Crystal & Space group & Theory & λ at the reflectance dip [nm] & Reflectance at the dip [%] \\
\hline
SrPdP & P-6m2 & r²SCAN & 700 & 38 \\
TiRh3Ga2 & P4/mmm & r²SCAN & 460 & 47 \\
Pt2AuSi4 & R-3m, rhombohedral & r²SCAN & 400 & 40 \\
Ni & I4/mmm, tetragonal & r²SCAN & 550 & 65 \\